Simulation summary

calcium gallium sulfide (CaGa$_2$S$_4$) (Fddd), Ni$_{Ga}$, site 32h at 0.12 0.26 0.75 by r2SCAN with HSE06 band edges -> E(+/0) - E$_{VBM}$ 0.57 eV, E$_{CBM}$ - E(+/0) 3.38 eV, E(0/-) - E$_{VBM}$ 1.28 eV, E$_{CBM}$ - E(0/-) 2.67 eV, E(-/2-) - E$_{VBM}$ 3.30 eV, E$_{CBM}$ - E(-/2-) 0.65 eV
strontium rhodium antimonide (Sr$_3$Rh$_2$Sb$_2$) (Pbcm), (001)-oriented surface by r2SCAN+rVV10 -> surface energy per unit area 0.9 J/m^2
4H-SiC (P63mc), C on Si's site next to Mg on Si's site by r²SCAN -> E(+/0) - E$_{VBM}$ 0.03 eV, E(0/-) - E$_{VBM}$ 0.49 eV, E(-/2-) - E$_{VBM}$ 1.23 eV
rubidium yttrium scandium selenide (Rb$_2$YScSe$_4$) (P2/m), +1.2% uniaxial strain along [001] by AM05 -> average volume per atom 29 Å3/atom
EuGe2-type CaSi$_2$ (P-3m1) by r2SCAN + SOC (remark: The undoped crystal's own electrons and holes change the coefficient by 10 μV/K or more up to 10²¹ per cm³ at 300 K, up to 10²¹ at 600 K and up to 10²¹ at 900 K, and the second set's often at heavier doping and lower temperature too. Those values, of which some even have their sign reversed, hang on the overlap, and on giving electrons and holes the same relaxation time. r2SCAN can close a real gap) -> intrinsic Seebeck coefficient along the a axis at room temperature -15 μV/K, intrinsic Seebeck coefficient along the a axis at 600 K -30 μV/K, intrinsic Seebeck coefficient along the a axis at 900 K -43 μV/K, intrinsic Seebeck coefficient along the c axis at room temperature 6 μV/K, intrinsic Seebeck coefficient along the c axis at 600 K 7 μV/K, intrinsic Seebeck coefficient along the c axis at 900 K 12 μV/K
monoclinic Ag$_2$CO$_3$, +1.5% shear strain between [001] and [010] by PET-OMat-S+D3(BJ) (machine-learned potential) -> strain energy per atom 0.232 meV/atom, stress in shear 0.393 GPa
CuCrAsO$_6$ (P4$_2$nm) by r2SCAN+U -> hull distance 96 meV/atom, density 5.64 g/cc
chalcopyrite CdSiAs$_2$, at 600 K by r²SCAN -> median mean free path of heat carriers 100 nm, median group velocity of heat-carrying phonons 2.3 km/s, median phonon lifetime (heat-carrying modes) 36 ps
I41/amd YSi2(001) on I4/mmm Bi2O2Se(112) by r2SCAN+rVV10 -> shortest nearest-neighbour distance across the interface 1.68 Å
Te$_2$SO$_7$(010) (Pmn2$_1$) covered by titanium nitride (100) (Fm-3m) by r2SCAN+rVV10 (remark: this method failed a lab check: work of separation) -> interface separation energy 0.700 J/m^2
Sc$_3$In$_2$Ga intermetallic (P4/mmm) by r²SCAN -> occupation n_3d per Sc atom 1.9, E$_F$-referenced center of mass of the occupied Sc 3d partial DOS -1.57 eV, occupation n_5s per In atom 1.1, E$_F$-referenced center of mass of the occupied In 5s partial DOS -5.94 eV, occupation n_5p per In atom 2.4, E$_F$-referenced center of mass of the occupied In 5p partial DOS -2.60 eV
ScAl6GaP8 (P3m1) by r²SCAN (remark: doubtful: the cell is unstable against strain in DFT) -> elastic tensor component C$_{11}$ 150.5 GPa, elastic tensor component C$_{12}$ 57.47 GPa, elastic tensor component C$_{13}$ 46.02 GPa, elastic tensor component C$_{33}$ 175.9 GPa, elastic tensor component C$_{44}$ -0.85 GPa
TmAgSn intermetallic (P6$_3$mc), conduction-band electrons by r2SCAN + SOC (remark: The undoped crystal's own electrons and holes change the coefficient by 10 μV/K or more up to 10²¹ per cm³ at 300 K, up to 10²¹ at 600 K and up to 10²¹ at 900 K, and the second set's often at heavier doping and lower temperature too. Those values hang on the overlap, and on giving electrons and holes the same relaxation time. r2SCAN can close a real gap. In the DFT code and without spin-orbit coupling, HSE06 gives these bands no gap) -> S at carrier concentration 1e+18 cm⁻³ and T = 600 K -25 μV/K, S at carrier concentration 1e+19 cm⁻³ and T = 600 K -25 μV/K, S at carrier concentration 1e+20 cm⁻³ and T = 600 K -25 μV/K, S at carrier concentration 1e+21 cm⁻³ and T = 600 K -25 μV/K
SrNiSO6 (P312), +1% biaxial strain in the (0001) plane by HSE -> theoretical band-gap energy 2.9 eV
Sc8RuCu2 (C2/m) by r²SCAN -> DOS at E$_F$ 0.43 per eV per atom
ScTa4C5 (I4/m) by r²SCAN -> bulk modulus K 307 GPa
ordered NbMo$_{2.5}$W$_{2.5}$ (P2/c), -0.5% biaxial strain in the (001) plane by HISS -> theoretical band-gap energy 0.0 eV
BaCuZnGa2 (I-4m2) by r²SCAN -> DOS at E$_F$ 0.60 per eV per atom
C$_{17}$H$_{20}$F$_2$N$_4$O$_3$S (P1) by r2SCAN+rVV10 -> C$_{45}$ 4.1 GPa, C$_{46}$ -3.5 GPa, C$_{56}$ -1.4 GPa
barium zinc germanide (BaZnGe) (P6$_3$/mmc), (11-20)-oriented surface, 8.8 Å film by r²SCAN -> surface energy per unit area 0.8 J/m^2
SrCaMg$_2$Sn$_2$ intermetallic (P3m1) by r²SCAN -> first-neighbor distance r(Mg–Sn) 2.90 Å, first-neighbor distance r(Ca–Mg) 3.27 Å, first-neighbor distance r(Sr–Sn) 3.36 Å
LuAsP$_4$ (P2$_1$/m) by r2SCAN shifted to the HSE06 gap -> static index of refraction (electronic only) 3.48, high-frequency relative permittivity 12.1, n(589 nm) 4.02, Δn (long-wavelength limit) 0.195, birefringence value (Δn) at λ = 589 nm 0.605, photon energy at which the direct absorption coefficient reaches 1 μm⁻¹ 1.21 eV
LuGa$_4$ intermetallic (I4/mmm) by r²SCAN -> average volume per atom 19 Å3/atom
lanthanum platinum boride (LaPt$_6$B$_2$) (P6/mmm) by r²SCAN -> reflectance dip wavelength 660 nm, R at the reflectance dip 44 %
silicon(100) (Fd-3m) covered by calcium sulfide (100) (Fm-3m) by r2SCAN+rVV10 -> shortest nearest-neighbour distance across the interface 2.34 Å, interfacial dipole shift -2.22 eV
CaLa2YIr (P4/mmm) by r²SCAN -> first-neighbor distance r(La–Ir) 2.83 Å, first-neighbor distance r(Y–Ir) 2.83 Å, first-neighbor distance r(Ca–Y) 4.00 Å
MoFeRh2 (I4/mmm) by r²SCAN -> ε″ (interband, 0.5 eV) 24, ε″ (interband, 0.75 eV) 27, ε″ (interband, 1 eV) 32, ε″ (interband, 1.25 eV) 43, ε″ (interband, 1.5 eV) 46, ε″ (interband, 2 eV) 40
Rb$_2$Na$_2$MgZn$_3$As$_4$ (Fmm2), at 4.5 GPa by GGA-PBEsol -> average volume per atom 22 Å3/atom
Li$_5$In$_4$ intermetallic (P-3m1) by r²SCAN -> In 5s contribution to N(E$_F$) in states per eV per In atom 0.032, In 5p contribution to N(E$_F$) in states per eV per In atom 0.28
NiPt7Cu4 (P-3m1) by r²SCAN -> ΔE$_f$ -0.1 eV/atom
barium scandium niobium oxide (Ba$_3$ScNb$_2$O$_9$) (P-3m1), Vac$_{Nb}^{0}$, 30-atom cell, from the pure elements by GGA-PBEsol -> formation energy 12.1 eV
K6Na15Tl18H (Pm-3) by r²SCAN -> ΔE$_f$ -0.2 eV/atom